According to HSE06, CaBeSbH (space group P3m1) has a cell volume of 68.88 Å³ and a number of atoms in the cell of 4.

According to r²SCAN, Ag2AlBO4 (space group I-4) has a cell volume V (16 atoms) of 173.8 Å³.

At the r2SCAN+rVV10 level, Na2SrSe2 (space group P-3m1) shows a volume of the unit cell (5 atoms) of 136.6 Å³.

At the r²SCAN level, Hf3TiC4 (space group Pm-3m) shows a unit cell volume (8 atoms) of 95.77 Å³.

According to vdW-DF, Rb2Mg2SbBi (space group P4mm) has a volume of the unit cell of 222.6 Å³ and a number of formula units Z of 1.

At the GGA-PBEsol level, Ba2La6Te5S3 (space group Imm2) shows a volume of the unit cell (32 atoms) of 1005 Å³ and a volume per atom of 31.39 Å³.

According to MACE-MPA-0 (machine-learned potential), DyHf2Zr (space group Pmm2) has a cell volume V of 97.27 Å³ and a number of atoms in the cell of 4.

At the MACE-MPA-0 (machine-learned potential) level, AgPd7Al (space group Imm2) shows a cell volume of 278.6 Å³, a number of formula units Z of 2 and a volume per atom of 15.48 Å³.